First-principles data

r2SCAN with HSE06 band edges predicts that H in an interstitial position in zinc orthostannate in No. 65 (Δμ at the growth limit of lowest defect ΔHf) has a formation energy with Fermi level in mid gap of -0.95 eV.